DFT results

L12 TmPt$_{3}$; r²SCAN with the RPA's correction; average E$_{f}$ of a set of vacancies after RPA correction: 1.96 eV